DFT results

formula	symmetry	case	theory	result
cubic NbPtCu4	No. 216	-1.6% equibiaxial strain in (110)	MACE-MPA-0 (machine-learned potential)	lowest Γ-point phonon frequency excluding acoustic modes (imaginary reported as negative) 89.02 cm-1
monoclinic SrMnO3	No. 12	-	r²SCAN+U	effective hole mass parallel to b 2.2 m₀; mh* at 16° from [10−1] 3.2 m₀; mh* at 21° from [101] 10 m₀
rhombohedral InGa4P4Sb	No. 160	-	PET-OMAD-S (machine-learned potential)	Voigt–Reuss–Hill shear modulus 29.57 GPa; VRH-averaged elastic modulus E 77.41 GPa; C11 116.8 GPa; C12 45.64 GPa; C13 36.34 GPa; C33 137.5 GPa
rhombohedral ZnSiN2	No. 166	-0.5% [11-20] uniaxial strain	r2SCAN	volume per atom 8.5 A^3/atom